Simulation summary

r²SCAN predicts that BeAl2SiN4 [I-42m] has a cell volume of 150.4 Å³ and a number of atoms in the cell of 16.

rev-vdW-DF2 predicts that As4S3 [R-3m] (remark: doubtful: it relaxed to a cell whose proportions differ from the given one's by over 8%) has a conventional cell volume (hexagonal axes, 21 atoms) of 439.2 Å³ and a volume per atom of 20.91 Å³.